With DFT (r2SCAN), we obtain for ScNbIr2Bi2 [Pmn21] a molar heat capacity at constant volume at 50 K of 50.4 J/(mol K), a molar heat capacity at constant volume at 100 K of 103.2 J/(mol K), a molar heat capacity at constant volume at 200 K of 135.0 J/(mol K), a molar heat capacity at constant volume at 298 K of 142.8 J/(mol K), a molar heat capacity at constant volume at 600 K of 147.6 J/(mol K) and a molar heat capacity at constant volume at 1000 K of 148.8 J/(mol K).

With r2SCAN+rVV10, we obtain for Tl2SnCl6 [Fm-3m] a molar heat capacity at constant volume at 50 K of 108.9 J/(mol K), a molar heat capacity at constant volume at 100 K of 162.0 J/(mol K), a molar heat capacity at constant volume at 200 K of 201.6 J/(mol K), a molar heat capacity at constant volume at 298 K of 213.3 J/(mol K), a molar heat capacity at constant volume at 600 K of 221.4 J/(mol K) and a molar heat capacity at constant volume at 1000 K of 223.2 J/(mol K).

With r2SCAN+rVV10, we obtain for In(TeO3)Cl [P21/c] a molar heat capacity at constant volume at 50 K of 28.8 J/(mol K), a molar heat capacity at constant volume at 100 K of 64.8 J/(mol K), a molar heat capacity at constant volume at 200 K of 103.8 J/(mol K), a molar heat capacity at constant volume at 298 K of 121.8 J/(mol K), a molar heat capacity at constant volume at 600 K of 141.0 J/(mol K) and a molar heat capacity at constant volume at 1000 K of 146.4 J/(mol K).

Calculations on AgAlGeSe4 [I-4] with r2SCAN+rVV10 yield a molar heat capacity at constant volume at 50 K of 63.0 J/(mol K), a molar heat capacity at constant volume at 100 K of 111.3 J/(mol K), a molar heat capacity at constant volume at 200 K of 150.5 J/(mol K), a molar heat capacity at constant volume at 298 K of 162.4 J/(mol K), a molar heat capacity at constant volume at 600 K of 171.5 J/(mol K) and a molar heat capacity at constant volume at 1000 K of 173.6 J/(mol K).

With DFT (r2SCAN), we obtain for SrCaO2 (strontium calcium oxide) [R-3m, rhombohedral] a molar heat capacity at constant volume at 50 K of 12.0 J/(mol K), a molar heat capacity at constant volume at 100 K of 41.2 J/(mol K), a molar heat capacity at constant volume at 200 K of 74.8 J/(mol K), a molar heat capacity at constant volume at 298 K of 86.8 J/(mol K), a molar heat capacity at constant volume at 600 K of 96.4 J/(mol K) and a molar heat capacity at constant volume at 1000 K of 98.4 J/(mol K).

With DFT (r2SCAN), we obtain for Sr4Cu2O7 (strontium copper oxide) [P21/c, monoclinic] a molar heat capacity at constant volume at 50 K of 47 J/(mol K), a molar heat capacity at constant volume at 100 K of 133 J/(mol K), a molar heat capacity at constant volume at 200 K of 229 J/(mol K), a molar heat capacity at constant volume at 298 K of 270 J/(mol K), a molar heat capacity at constant volume at 600 K of 308 J/(mol K) and a molar heat capacity at constant volume at 1000 K of 318 J/(mol K).

Calculations on Sr2GeSe2S2 [P21/m, monoclinic] with r2SCAN+rVV10 yield a molar heat capacity at constant volume at 50 K of 67.2 J/(mol K), a molar heat capacity at constant volume at 100 K of 116.2 J/(mol K), a molar heat capacity at constant volume at 200 K of 151.9 J/(mol K), a molar heat capacity at constant volume at 298 K of 163.1 J/(mol K), a molar heat capacity at constant volume at 600 K of 171.5 J/(mol K) and a molar heat capacity at constant volume at 1000 K of 173.6 J/(mol K).

With DFT (r2SCAN), we obtain for BaCrSe2F [P21/m, monoclinic] a molar heat capacity at constant volume at 50 K of 40.5 J/(mol K), a molar heat capacity at constant volume at 100 K of 79.0 J/(mol K), a molar heat capacity at constant volume at 200 K of 107.5 J/(mol K), a molar heat capacity at constant volume at 298 K of 116.0 J/(mol K), a molar heat capacity at constant volume at 600 K of 122.5 J/(mol K) and a molar heat capacity at constant volume at 1000 K of 124.0 J/(mol K).